Task: estimate the r2SCAN+rVV10 result for YIn5I8 [C2].
Answer: mean Bader basin volume V_Bader of Y 16.9 Å^3, mean Bader basin volume V_Bader of In 31.6 Å^3 and mean Bader basin volume V_Bader of I 46.4 Å^3

Task: estimate the r2SCAN+rVV10 with HSE06 band edges result for Fm-3m Rh(111) on P-3m1 La2O3(0001) (remark: this method failed a lab check: a barrier's change between two metals on one substrate).
Answer: n-type barrier height 2.80 eV and p-type barrier height 2.48 eV